{"compound": "LaP2", "space_group": "Fm-3m", "method": "r2SCAN-L", "N(E) within ~0.2 eV of E_F [states/eV per atom]": 1.134, "⟨v_F⟩ [10⁵ m/s]": 4.904}
{"compound": "ZrGa2In", "space_group": "P4/mmm", "method": "HSE06", "N(E) within ~0.2 eV of E_F [states/eV per atom]": 0.435}
{"compound": "BaSrPtSi", "system": "(11-20) film, ≈11-Å-thick layer, indices in the ordered crystal's lattice basis", "method": "HISS+SOC", "N(E) within ~0.2 eV of E_F [states/eV per atom]": 0.568}
{"compound": "Mg8ScPt6 (11-20) surface", "space_group": "R-3", "system": "7.7 Å thick layer", "method": "r2SCAN", "N(E) within ~0.2 eV of E_F [states/eV per atom]": 0.405}
{"compound": "Rh7Sn3", "space_group": "C2/m", "system": "-1.5% uniaxial strain along [010]", "method": "r2SCAN", "N(E) within ~0.2 eV of E_F [states/eV per atom]": 0.580, "energy relative to the unstrained structure [meV atom⁻¹]": 1.984, "σ (uniaxial, tension positive) [GPa]": -2.603}
{"compound": "MgPt", "space_group": "P4/mmm", "method": "r2SCAN", "N(E) within ~0.2 eV of E_F [states/eV per atom]": 0.212}
{"compound": "V2Pb", "space_group": "I4/mmm", "system": "on the lattice of Ta2Pb", "method": "r2SCAN+SOC", "N(E) within ~0.2 eV of E_F [states/eV per atom]": 0.816, "⟨v_F⟩ [10⁵ m/s]": 2.520}
{"compound": "Ti2RhN", "space_group": "R-3m", "system": "(11-20) surface, 5.8 Å film", "method": "HSE06", "N(E) within ~0.2 eV of E_F [states/eV per atom]": 0.565}
{"compound": "FePt4Zn (101) surface", "space_group": "P4/mmm", "system": "10.6 Å thick layer", "method": "r2SCAN", "N(E) within ~0.2 eV of E_F [states/eV per atom]": 0.576, "spin polarisation near the Fermi level [%]": -22.23, "max. atomic spin moment m_s [μ_B]": 3.380}
{"compound": "PtPdZn4 (100) surface", "space_group": "C2/m", "system": "8.1 Å thick layer", "method": "HSE06", "N(E) within ~0.2 eV of E_F [states/eV per atom]": 0.266}
{"compound": "CaIn2Ga2 (100) surface", "space_group": "I4/mmm", "system": "6.8 Å thick layer", "method": "HSE06", "N(E) within ~0.2 eV of E_F [states/eV per atom]": 0.448}
{"compound": "Mg4Zn3 (0001) surface", "space_group": "P63/m", "system": "4.6 Å thick layer", "method": "r2SCAN", "remark": "doubtful: the k-mesh, or the interpolation on it, may be too coarse", "N(E) within ~0.2 eV of E_F [states/eV per atom]": 0.260}